First-principles data

r²SCAN+rVV10 gives C5H6O6U (space group #14) a magnetic moment of 0.00 μB per atom. r²SCAN+U predicts that V(PO4)(OH) (space group #2) has a magnetic moment of 0.12 μB per atom. r²SCAN predicts that Ba2Sr4Ca (space group #12) has a magnetic moment of 0.00 μB per atom. GGA-PBEsol predicts that the (11-20) surface of Co3Zn (space group R-3m) (3.8 Å film) has a magnetic moment of 1.24 μB per atom. r²SCAN predicts that ScMgRhSn (space group #216) has a magnetic moment of 0.00 μB per atom. r²SCAN+U gives BaGdFe2O5 (space group #51) a magnetic moment of 0.00 μB per atom. r²SCAN predicts that KAl3SnBiSb3 (space group #156) has a magnetic moment of 0.00 μB per atom. r²SCAN predicts that HfZrAg3 (space group P4/nmm) has a magnetic moment of 0.00 μB per atom.